Simulation summary

When trigonal Ba$_3$MgRuIrO$_9$ in No. 164 is calculated with DFT-r2SCAN, the bulk modulus is 116 GPa.

We ran AM05 on AlB2-type HfB2 in P6/mmm and found that its bulk modulus is 268 GPa. As measured, HfB2 (P6/mmm) has a bulk modulus of 222 GPa.

When monoclinic RhSi (rhodium silicide) in No. 14 is calculated with DFT-r2SCAN, the bulk modulus is 193 GPa.

We ran DFT-r2SCAN on tetragonal Sr$_2$Ir$_3$PdGa$_4$ in No. 115 and found that its bulk modulus is 117 GPa.

When monoclinic La$_2$Ag$_2$Zn$_3$ in No. 12 is calculated with DFT-r2SCAN, the bulk modulus is 62 GPa.

When rhombohedral Zr$_2$AgB$_3$ in No. 166 is calculated with DFT-r2SCAN, the bulk modulus is 163 GPa.

When tetragonal TaW$_4$Ge$_2$Si$_8$ in No. 139 is calculated with DFT-r2SCAN, the bulk modulus is 217 GPa.

When orthorhombic Y$_2$NiAuGa$_4$ in No. 38 is calculated with DFT-r2SCAN, the bulk modulus is 104 GPa.

When tetragonal ZrAu$_6$Al in No. 123 is calculated with DFT-r2SCAN, the bulk modulus is 147 GPa.

We ran DFT-r2SCAN on LaCuAlSi2 in I-4m2 and found that its bulk modulus is 97 GPa.

When tetragonal ordered Hf$_{0.2}$Zr$_{0.8}$ in No. 87 is calculated with PET-OMat-S (machine-learned potential), the bulk modulus is 85 GPa.

We ran DFT-r2SCAN on orthorhombic Cu$_5$Sb in No. 65 and found that its bulk modulus is 131 GPa.

We ran r2SCAN+U on monoclinic LaCuMgFeO$_6$ in No. 7 and found that its bulk modulus is 127 GPa.

We ran r2SCAN+rVV10 on trigonal Li$_{13}$Sn$_5$ in No. 164 and found that its bulk modulus is 32 GPa.

We ran r2SCAN+rVV10 on triclinic C$_3$H$_7$FeN$_2$O$_2$S in No. 2 and found that its bulk modulus is 11 GPa.

When orthorhombic Sr$_3$Ga$_4$ in No. 71 is calculated with DFT-r2SCAN, the bulk modulus is 37 GPa.

When orthorhombic TiMoGe in No. 59 is calculated with DFT-PBEsol, the bulk modulus is 182 GPa.

When BaIrSnO6 in P312 is calculated with SevenNet-l3i5 (machine-learned potential), the bulk modulus is 79 GPa.

We ran r2SCAN+rVV10 on CaSb2F12 in C2 and found that its bulk modulus is 19 GPa.

When tetragonal HfPtPdCu in No. 119 is calculated with DFT-PBEsol, the bulk modulus is 205 GPa.

When orthorhombic Fe$_7$AlB$_6$ in No. 38 is calculated with DFT-r2SCAN, the bulk modulus is 223 GPa.

When InTe in Fm-3m (at 1.5 GPa) is calculated with DFT-PBEsol, the bulk modulus is 57 GPa. In experiments on InTe (6-coordinate, Fm-3m) at ambient pressure, the bulk modulus is 69.7 GPa.

We ran r2SCAN+rVV10 on CsTl4Sb2 in R-3m and found that its bulk modulus is 18 GPa.

We ran r2SCAN+rVV10 on monoclinic CsAg$_3$Se$_2$ in No. 12 and found that its bulk modulus is 36 GPa.